HSE06 run on Fe2Ni9Pb in No. 123 finished: net moment = 1.1 μB/atom
r²SCAN run on FeAsSe in No. 31 finished: net moment = 0.0 μB/atom
r²SCAN run on BaIn2ZrSe6 in P-1 finished: net moment = 0.0 μB/atom
r²SCAN run on ZrFe10B3 in No. 225 finished: net moment = 1.7 μB/atom
r2SCAN+rVV10 run on C14H11EuN2O11 in P-1 finished: net moment = 0.2 μB/atom
r2SCAN+U run on Ca3Ge3Mo2O12 in No. 230 finished: net moment = 0.0 μB/atom
r²SCAN run on AgSiF6 in P-1 finished: net moment = 0.1 μB/atom
r²SCAN run on In3GaN4 in No. 31 finished: net moment = 0.0 μB/atom
r2SCAN+U+rVV10 run on Cr2SnO5 in No. 52 finished: net moment = 0.0 μB/atom
r2SCAN+U run on Zn4CoO5 in No. 156 finished: net moment = 0.0 μB/atom
LDA run on FeCu3Ni3 in I4mm finished: net moment = 0.4 μB/atom
r2SCAN+rVV10 run on CsRb2MnO4 in No. 82, on the lattice of CsRb2ReO4 finished: net moment = 0.2 μB/atom
WC run on BiCrF6 in No. 148 (remark: doubtful: it relaxed to a cell whose proportions differ from the given one's by over 8%) finished: net moment = 0.4 μB/atom
PBEsol run on MnNi4Au in No. 2 (remark: not the ground state) finished: net moment = 0.0 μB/atom
HSEsol run on Sm3BiO6 in No. 206 (remark: 4f moments left out) finished: net moment = 0.0 μB/atom
r²SCAN run on Hf4NiGa in No. 124 finished: net moment = 0.1 μB/atom
r2SCAN+U+rVV10 run on Tl3MoBr7 in No. 8 finished: net moment = 0.0 μB/atom
r²SCAN run on Mo2O3F in No. 4 finished: net moment = 0.0 μB/atom
r²SCAN run on K2PaU3O12 in No. 166 finished: net moment = 0.1 μB/atom
r²SCAN run on Ag2NiF4 in No. 55 finished: net moment = 0.0 μB/atom
r²SCAN run on Rb2KOsO4 in No. 139 finished: net moment = 0.0 μB/atom
r²SCAN run on GdRuC2 in No. 63 finished: net moment = 1.7 μB/atom
r²SCAN run on Tc2PdPt8 in No. 12 finished: net moment = 0.0 μB/atom
r2SCAN+rVV10 run on Bi2Ga4O8(O2) in P21/c finished: net moment = 0.0 μB/atom